formula  space group  method  result
TaPt8Al2  #12  DFT-r2SCAN  energy above hull (E_hull) 73 meV atom⁻¹; energy of cohesion 6.24 eV atom⁻¹; total DOS at the Fermi energy 0.58 per eV per atom; bare electronic specific heat coefficient γ 15.0 mJ/(mol K²); theoretical density 17.91 g/cm³; formation energy with SOC -0.702 eV atom⁻¹
Ni7Si8  P2/m  DFT-r2SCAN  energy above hull (E_hull) 50 meV atom⁻¹; energy of cohesion 5.06 eV atom⁻¹; total DOS at the Fermi energy 0.31 per eV per atom; bare electronic specific heat coefficient γ 10.8 mJ/(mol K²); theoretical density 5.76 g/cm³